r2SCAN gives Mg8Ru (space group I4/mmm) an elastic shear modulus of 33.4 GPa, an elastic modulus of 81.3 GPa, a Poisson's ratio σ of 0.22, a density of 2.70 g/cm3, a bulk modulus of 46.7 GPa and a Ranganathan–Ostoja-Starzewski anisotropy index of 2.3. r2SCAN+rVV10 with HSE06 band edges gives Si_P in CdSbP (space group C2) a (-/0) CTL above the VBM of 0.01 eV and a (-/0) CTL below the CBM of 0.71 eV. r2SCAN gives NaNd2RuO6 (space group P21/c) an elastic shear modulus of 61.1 GPa, an elastic modulus of 158 GPa, a Poisson's ratio σ of 0.29, a density of 6.55 g/cm3, a bulk modulus of 125 GPa and a Ranganathan–Ostoja-Starzewski anisotropy index of 0.21. r2SCAN gives ScIrPtSn (space group F-43m) a reflectivity at 450 nm of 37 %, a reflectivity at 550 nm of 41 %, a reflectivity at 633 nm of 41 % and a reflectivity at 650 nm of 42 %. r2SCAN+rVV10 predicts that the Re(0001)/1L MoTe2 junction has an unrelaxed work of separation W_sep of 1.33 J/m2, a height of the monolayer above the substrate surface of 2.65 Å, a work function Φ of the contact of 5.18 eV and a sheet-induced vacuum level shift of -0.953 eV. r2SCAN+rVV10 gives Zr(0001) on LaScO3(100) an interfacial spacing d of 1.38 Å. r2SCAN predicts that Co4Zn5 (space group I4/mmm) has a Co 3d PDOS at EF (states/eV/Co atom) of 0.60 and a Zn 3d PDOS at EF (states/eV/Zn atom) of 0.009. r2SCAN+rVV10 predicts that a-Hf–Al–Zr–O–N (29.7 at.% Hf, 5.8 at.% Al, 3.1 at.% Zr, 35.6 at.% O and 25.8 at.% N) (remark: a learned potential made the glass) has a density of 8.95 g/cm3. r2SCAN predicts that K2Re3Se6 (space group C2/c) has a me* at 5° from c of 0.86 m_e, a me* at 5° from the (100) plane normal of 2.5 m_e and an electron mass parallel to the b-axis of 8.3 m_e. r2SCAN gives YNi6Si6 (space group P-4b2) a computed VBM–CBM gap of 0.00 eV. r2SCAN+rVV10 gives C28H24N6NiO4S4 (space group P-1) a heat of formation of -0.09 eV per atom. r2SCAN+rVV10 predicts that Co6Sn5Al (space group Cmmm) (no spin) has a computed VBM–CBM gap of 0.00 eV. vdW-DF3-opt2 gives Cs6SCl (space group C2/m) a heat of formation of -0.91 eV per atom. r2SCAN predicts that K4BeAs2 (space group R-3m) has a magnetic moment per atom of 0.00 μB per atom. r2SCAN+rVV10 gives the (10-1) SrAgBiSe3 surface (space group P21/m) (outermost layer Sr, subsurface Se) an average surface stress (fxx + fyy)/2 (positive in tension) of -0.4 N/m. PBEsol gives Nb3Co4Cu (space group I4/mmm) a V/N of 12.8 Å^3/atom.